{"compound": "Si", "system": "Bi_Si–B_Si center", "method": "HSE06", "remark": "shallow levels aren't counted", "charge state with the lowest formation energy at every E_F in the gap [e]": 0}
{"compound": "wurtzite ZnO", "space_group": "P63mc", "system": "Ga on Zn's site next to In on Zn's site", "method": "HSE06", "remark": "shallow levels aren't counted", "charge state with the lowest formation energy at every E_F in the gap [e]": 2}
{"compound": "beta-Ga2O3", "space_group": "C2/m", "system": "In on Ga's site next to Zr on Ga's site", "method": "HSE06", "remark": "shallow levels aren't counted", "charge state with the lowest formation energy at every E_F in the gap [e]": 1}
{"compound": "4H-SiC", "space_group": "P63mc", "system": "Ga on Si's site next to N on C's site", "method": "HSE06", "remark": "shallow levels aren't counted", "charge state with the lowest formation energy at every E_F in the gap [e]": 0}
{"compound": "CuAu-I ordered As2GaIn", "space_group": "P-4m2, No. 115", "system": "Si_Ga defect, an ordered alloy", "method": "HSE06", "remark": "shallow levels aren't counted", "charge state with the lowest formation energy at every E_F in the gap [e]": 1}